First-principles data

Q: What does HSE give for RbBrO3 in R3m?
A: The calculated smallest direct gap is 5.41 eV and the calculated Eg^SOC is 5.32 eV.

Task: estimate the r²SCAN+rVV10 result for InAgSeS in Cc.
Answer: calculated smallest direct gap 0.61 eV

Task: estimate the HSE result for WMo3Se4S4 in P3m1.
Answer: calculated smallest direct gap 1.07 eV, calculated Eg^SOC 0.90 eV and calculated min. direct gap (incl. SOC) 0.97 eV

Task: estimate the r²SCAN result for cubic FeSe₂.
Answer: calculated smallest direct gap 0.46 eV

Task: estimate the r²SCAN result for InBa₂SbSe₅ in Cmc2₁.
Answer: calculated smallest direct gap 1.63 eV

Q: What does HSE give for Hf₂La₂O₇ pyrochlore?
A: The calculated smallest direct gap is 5.98 eV.

Q: What does r²SCAN+U give for rhombohedral FeF₃?
A: The calculated smallest direct gap is 4.15 eV.

Task: estimate the HSE result for Sr5Sn2P6 in Pbam.
Answer: calculated smallest direct gap 1.05 eV, calculated Eg^SOC 1.02 eV and calculated min. direct gap (incl. SOC) 1.05 eV